First-principles data

Q: What does DFT-r2SCAN give for ZnGa3As4 (I-42m)?
A: The states at the Fermi level per eV per atom of its element (Zn 3d) is 0.038, the states at the Fermi level per eV per atom of its element (Ga 4s) is 0.006, the states at the Fermi level per eV per atom of its element (Ga 4p) is 0.090, the states at the Fermi level per eV per atom of its element (As 4s) is 0.007 and the states at the Fermi level per eV per atom of its element (As 4p) is 0.48.

Q: What does DFT-r2SCAN give for Y6Ge3Se2S (C2/m)?
A: The states at the Fermi level per eV per atom of its element (Y 4d) is 0.17, the states at the Fermi level per eV per atom of its element (Ge 4s) is 0.00, the states at the Fermi level per eV per atom of its element (Ge 4p) is 0.19, the states at the Fermi level per eV per atom of its element (Se 4p) is 0.041 and the states at the Fermi level per eV per atom of its element (S 3p) is 0.036.

Task: estimate the DFT-r2SCAN result for Ba3InAlGe2 (Imm2, No. 44).
Answer: states at the Fermi level per eV per atom of its element (Ba 5d) 0.54, states at the Fermi level per eV per atom of its element (In 5s) 0.035, states at the Fermi level per eV per atom of its element (In 5p) 0.26, states at the Fermi level per eV per atom of its element (Al 3p) 0.26, states at the Fermi level per eV per atom of its element (Ge 4s) 0.008 and states at the Fermi level per eV per atom of its element (Ge 4p) 0.17

Task: estimate the DFT-r2SCAN result for HfPd3Au2 (Cmmm, No. 65).
Answer: states at the Fermi level per eV per atom of its element (Hf 5d) 0.60, states at the Fermi level per eV per atom of its element (Pd 4d) 0.13 and states at the Fermi level per eV per atom of its element (Au 5d) 0.084

Task: estimate the DFT-r2SCAN result for La2Pt6AlGe (C2/m, No. 12).
Answer: states at the Fermi level per eV per atom of its element (La 5d) 0.32, states at the Fermi level per eV per atom of its element (La 4f) 0.046, states at the Fermi level per eV per atom of its element (Pt 5d) 0.17, states at the Fermi level per eV per atom of its element (Al 3p) 0.25, states at the Fermi level per eV per atom of its element (Ge 4s) 0.036 and states at the Fermi level per eV per atom of its element (Ge 4p) 0.41

Q: What does DFT-r2SCAN give for Hf2Zn3Al (Pmm2, No. 25)?
A: The states at the Fermi level per eV per atom of its element (Hf 5d) is 0.89, the states at the Fermi level per eV per atom of its element (Zn 3d) is 0.017 and the states at the Fermi level per eV per atom of its element (Al 3p) is 0.14.

Task: estimate the DFT-r2SCAN result for La2PdGa12 (P4/nbm, No. 125).
Answer: states at the Fermi level per eV per atom of its element (La 5d) 0.35, states at the Fermi level per eV per atom of its element (La 4f) 0.14, states at the Fermi level per eV per atom of its element (Pd 4d) 0.12, states at the Fermi level per eV per atom of its element (Ga 4s) 0.060 and states at the Fermi level per eV per atom of its element (Ga 4p) 0.17

Task: estimate the DFT-r2SCAN result for Ca2AgAl4Si3 (P-4m2).
Answer: states at the Fermi level per eV per atom of its element (Ca 3d) 0.36, states at the Fermi level per eV per atom of its element (Ag 4d) 0.071, states at the Fermi level per eV per atom of its element (Al 3p) 0.33 and states at the Fermi level per eV per atom of its element (Si 3p) 0.16

Task: estimate the DFT-r2SCAN result for Sc3GaO (Pm-3m, No. 221).
Answer: states at the Fermi level per eV per atom of its element (Sc 3d) 0.90, states at the Fermi level per eV per atom of its element (Ga 4s) 0.00, states at the Fermi level per eV per atom of its element (Ga 4p) 0.019 and states at the Fermi level per eV per atom of its element (O 2p) 0.040

Q: What does DFT-r2SCAN give for V3Ru4Ge (R-3m, No. 166)?
A: The states at the Fermi level per eV per atom of its element (V 3d) is 1.33, the states at the Fermi level per eV per atom of its element (Ru 4d) is 0.44, the states at the Fermi level per eV per atom of its element (Ge 4s) is 0.015 and the states at the Fermi level per eV per atom of its element (Ge 4p) is 0.030.

Task: estimate the DFT-r2SCAN result for PdGa3 (Pnma).
Answer: states at the Fermi level per eV per atom of its element (Pd 4d) 0.20, states at the Fermi level per eV per atom of its element (Ga 4s) 0.11 and states at the Fermi level per eV per atom of its element (Ga 4p) 0.19

Q: What does DFT-r2SCAN give for La3CS2 (Fddd, No. 70)?
A: The states at the Fermi level per eV per atom of its element (La 5d) is 0.44, the states at the Fermi level per eV per atom of its element (La 4f) is 0.062, the states at the Fermi level per eV per atom of its element (C 2p) is 0.094 and the states at the Fermi level per eV per atom of its element (S 3p) is 0.041.